## LaScAu2 [P4/mmm]
DFT-r2SCAN results
reflectance (450 nm): 43 %
reflectance (550 nm): 56 %
reflectance (633 nm): 54 %
reflectance (650 nm): 54 %

## hexagonal intermetallic YNb6Sn6 [P6/mmm, No. 191]
DFT-r2SCAN results
reflectance (450 nm): 46 %
reflectance (550 nm): 48 %
reflectance (633 nm): 51 %
reflectance (650 nm): 52 %